Calculated properties

Task: estimate the r²SCAN+rVV10 result for LaIn₃Bi₂ [C2/c].
Answer: mean Bader charge (La) 1.35 e, mean Bader charge (In) -0.07 e and mean Bader charge (Bi) -0.57 e

Task: estimate the r²SCAN+U result for FeGaSbO₆ [C2/c].
Answer: vibrational free energy (50 K) 69 meV/atom, vibrational free energy (100 K) 68 meV/atom, vibrational free energy (200 K) 60 meV/atom, vibrational free energy (298 K) 46 meV/atom, vibrational free energy (600 K) -35 meV/atom and vibrational free energy (1000 K) -198 meV/atom

Task: estimate the DFT (PBEsol) result for Cd₂BeSeTe₂ [P3m1].
Answer: elastic Debye temperature 197.3 K

Q: What does DFT (r2SCAN) give for Ti₂RhIr [Cmmm]?
A: The absorption of a small sphere in water (400 to 700 nm) is 9.7 μm²/μm³ and the absorption of a small sphere in water (700 to 1350 nm) is 4.9 μm²/μm³.

Task: estimate the DFT (r2SCAN) result for Zr₄Ni₂Al₅ [P2/m].
Answer: states at the Fermi level 0.47 per eV per atom

Q: What does DFT (PBEsol) give for HfNb2Mn [Immm]?
A: The transverse speed of sound in a polycrystal is 2.389 km/s and the elastic Debye temperature is 314.6 K.

Q: What does hybrid DFT (HSE06) give for Tl₃MnCr₂S₆ [C2/m]?
A: The calculated band gap is 0.00 eV.

Task: estimate the r²SCAN+rVV10 with HSE06 band edges result for a Te interstitial in Sc₂TeSe₂ [Immm].
Answer: emission width at 300 K (hole capture at charge -1) 0.36 eV

Task: estimate the DFT (r2SCAN) result for the (001) W₂CoB₂ surface [Immm] (W-terminated, with W beneath).
Answer: work function 4.79 eV

Task: estimate the Boltzmann equation in the hybrid HSE06 result for Zn₃Al₂Ge₃P₈ [P-4] (temperature: 300).
Answer: mean lattice thermal conductivity in HSE06 at 300 K 28.7 W/(m K), lattice thermal conductivity in its worst direction at 300 K by the Boltzmann equation in HSE06 25.80 W/(m K), ratio of the best direction's lattice thermal conductivity to the worst's at 300 K by the Boltzmann equation in HSE06 1.17 and mean width of the phonons, as a share of their frequency, at 300 K by the Boltzmann equation in HSE06 0.59 %

Task: estimate the r²SCAN+rVV10 result for P-62m SrAs(10-10)/R3m MoS₂(0001).
Answer: work of separation 0.70 J/m², shortest distance across 2.96 Å and interface dipole -1.64 eV

Task: estimate the DFT (r2SCAN) result for BiPt₃O₆ [Cmmm].
Answer: unscreened plasma energy of free electrons 2.42 eV, least unscreened plasma energy over polarisations 1.63 eV, lowest plasmon 7.94 eV, sunlight absorbed by an opaque piece 68 %, daylight through a 10 nm film 51 % and width of hyperbolic range 0.00 eV